1. BeCdSn2P4 (space group I-4): HSE06 + spin-orbit coupling undoped Seebeck coefficient (900 K) -142 μV/K
2. KSe3 (space group #5): r2SCAN + spin-orbit coupling (remark: The undoped crystal's own electrons and holes change the coefficient by 10 μV/K or more up to 10¹⁸ per cm³ at 600 K and up to 10¹⁹ at 900 K, and the second set's often at heavier doping and lower temperature too. Those values, of which some even have their sign reversed, hang on the gap, and on giving electrons and holes the same relaxation time. r2SCAN usually makes a gap too narrow. HSE06 gives these bands a gap of 1.12 eV) undoped Seebeck coefficient (best conducting, 300 K) -323 μV/K, undoped Seebeck coefficient (best conducting, 600 K) -292 μV/K, undoped Seebeck coefficient (best conducting, 900 K) -246 μV/K, undoped Seebeck coefficient (second, 300 K) -290 μV/K, undoped Seebeck coefficient (second, 600 K) -54 μV/K, undoped Seebeck coefficient (second, 900 K) 188 μV/K
3. AgO (space group I41/a): r2SCAN + spin-orbit coupling (remark: The undoped crystal's own electrons and holes change the coefficient by 10 μV/K or more up to 10¹⁹ per cm³ at 300 K, up to 10²⁰ at 600 K and up to 10²¹ at 900 K, and the second set's often at heavier doping and lower temperature too. Those values, of which some even have their sign reversed, hang on the gap, and on giving electrons and holes the same relaxation time. r2SCAN usually makes a gap too narrow. HSE06 gives these bands a gap of 0.89 eV) undoped Seebeck coefficient (a, 300 K) 248 μV/K, undoped Seebeck coefficient (a, 600 K) 184 μV/K, undoped Seebeck coefficient (a, 900 K) 160 μV/K, undoped Seebeck coefficient (c, 300 K) -406 μV/K, undoped Seebeck coefficient (c, 600 K) -241 μV/K, undoped Seebeck coefficient (c, 900 K) -164 μV/K
4. HgCu2SiSe2S2 (space group #5): r2SCAN + spin-orbit coupling (remark: The undoped crystal's own electrons and holes change the coefficient by 10 μV/K or more up to 10¹⁸ per cm³ at 600 K and up to 10¹⁹ at 900 K, and the second set's often at heavier doping and lower temperature too. Those values, of which some even have their sign reversed, hang on the gap, and on giving electrons and holes the same relaxation time. r2SCAN usually makes a gap too narrow. HSE06 gives these bands a gap of 1.19 eV) undoped Seebeck coefficient (best conducting, 300 K) -330 μV/K, undoped Seebeck coefficient (best conducting, 600 K) -212 μV/K, undoped Seebeck coefficient (best conducting, 900 K) -184 μV/K, undoped Seebeck coefficient (second, 300 K) -537 μV/K, undoped Seebeck coefficient (second, 600 K) -252 μV/K, undoped Seebeck coefficient (second, 900 K) -176 μV/K